First-principles data

Q: What does r2SCAN+rVV10 give for GeSiTe glass (atomic ratio Ge:Si:Te = 26:7:67) (remark: a learned potential made the glass)?
A: The harmonic cV at 500 K is 0.231 J/(g K) and the harmonic cV at 600 K is 0.232 J/(g K).

Q: What does DFT (r2SCAN) give for LaSiP3 [P2_1/c, No. 14]?
A: The position of the strongest infrared absorption band is 499 cm-1, the maximum IR mode intensity is 413 km/mol, the total IR intensity is 2300 km/mol and the max. polar LO freq. is 517 cm-1.

Task: estimate the r2SCAN + spin-orbit coupling result for ZrCuCsSe3 [Cmcm, No. 63] (remark: The undoped crystal's own electrons and holes change the coefficient by 10 μV/K or more up to 10¹⁹ per cm³ at 600 K and up to 10¹⁹ at 900 K, and the second set's often at heavier doping and lower temperature too. Those values hang on the gap, and on giving electrons and holes the same relaxation time. r2SCAN usually makes a gap too narrow. HSE06 gives these bands a gap of 0.95 eV).
Answer: undoped electrical conductivity over relaxation time along the c axis at room temperature 0.00019 ×10¹⁸ per Ω m s, undoped electrical conductivity over relaxation time along the c axis at 600 K 0.053 ×10¹⁸ per Ω m s and undoped electrical conductivity over relaxation time along the c axis at 900 K 0.42 ×10¹⁸ per Ω m s

Task: estimate the r2SCAN+rVV10 result for TaZrTe4 [P-3m1, No. 164].
Answer: DOS at the Fermi level 0.57 per eV per atom

Task: estimate the DFT (r2SCAN) result for Zn12Hf [I4/mmm, No. 139].
Answer: Hf 5d orbital occupancy per atom 4.0, occupied Hf 5d band center relative to the Fermi level -2.18 eV, Zn 3d orbital occupancy per atom 10 and occupied Zn 3d band center relative to the Fermi level -8.04 eV

Q: What does DFT (r2SCAN) give for Ag12TeO7 [R-3, No. 148]?
A: The reflectance at 450 nm is 30 %, the reflectance at 550 nm is 30 %, the reflectance at 633 nm is 26 % and the reflectance at 650 nm is 26 %.

Task: estimate the DFT (r2SCAN) result for La3Mg3IrIn2 [P-62m].
Answer: partial DOS of La 5d states at EF per eV and La atom 1.60, partial DOS of La 4f states at EF per eV and La atom 0.095, partial DOS of Ir 5d states at EF per eV and Ir atom 0.33, partial DOS of In 5s states at EF per eV and In atom 0.023 and partial DOS of In 5p states at EF per eV and In atom 1.25

Q: What does r2SCAN with HSE06 band edges give for interstitial Au in GaAuS2 [Cc, No. 9]?
A: The transition level (+/−) above Ev is 1.47 eV and the transition level (+/−) below Ec is 0.68 eV.

Task: estimate the DFT (r2SCAN) result for Ag2PdY [Cmcm, No. 63].
Answer: ε2^inter(3 eV) 9.1 and ε2^inter(5 eV) 5.0

Q: What does PBEsol on HSE06 bands give for valence-band holes in h-BN?
A: The μ_drift (300 K) is 78 cm²/Vs, the 300 K thermoelectric weighted mobility (μW) is 1600 cm²/Vs, the diffusivity D (T = 300 K) is 2.0 cm²/s, the carrier momentum relaxation time τm at room temperature is 73 fs, the percent of resistivity from LA and TA phonons (rounded to the nearest 5%) is 35 and the 300 K effective mass for conductivity calculations is 1.6 mₑ.

Q: What does r2SCAN with hybrid band edges give for amorphous TiO2 on SiGe (remark: a learned potential made the glass; this method failed its lab check)?
A: The valence band discontinuity (hole barrier) is 3.253 eV.

Q: What does r2SCAN + spin-orbit coupling give for FeRhPtZn [F-43m]?
A: The Fe orbital magnetic moment (spin quantization axis along a) is 0.042 Bohr magnetons, the Rh orbital magnetic moment (spin quantization axis along a) is 0.017 Bohr magnetons and the Pt orbital magnetic moment (spin quantization axis along a) is 0.073 Bohr magnetons.

Task: estimate the DFT (PBEsol) result for ScSbTi4O11 [Cm, No. 8].
Answer: volume 11.9 Å^3/atom

Q: What does DFT (r2SCAN) give for Ga2Cu4YCaSr4O14 [C2, No. 5]?
A: The principal EFG component Vzz at the Ga site is -9.16 ×10²¹ V/m², the Ga-site field-gradient asymmetry parameter is 0.30, the magnitude of e²qQ/h at the Ga site is 37.9 MHz and the highest NQR transition frequency for Ga is 19.2 MHz.

Task: estimate the hybrid DFT (HSE06) result for VPb4Sb3O13 [Cm, No. 8].
Answer: computed smallest valence-to-conduction band separation at the same k-point 0.94 eV

Q: What does DFT (r2SCAN) give for Sn2Cu2Th [P4/nmm, No. 129]?
A: The volume is 20.8 Å^3/atom.